First-principles data

Compound, Symmetry, Method, Remark, Formation enthalpy [eV atom⁻¹]
C2FO4Rb, Pmc21, r²SCAN, -, -1.71
CHfMo, P3m1, GGA-PBE, doubtful: it includes the strain energy of another functional's geometry, -0.45
Mo3S4Se2, P-62m, r2SCAN+rVV10, -, -0.89
FeO8P2Ru, C2/m, r2SCAN+U, -, -2.02
SnN3, R-3m, DFT-LDA, -, 0.44
C2GeW, P-4m2, GGA-PBEsol, -, 0.71
cubic Mn3Sb, Pm-3m, GGA-PBE, -, 0.12
Co2NaS2, I4/mmm, r²SCAN, -, -0.64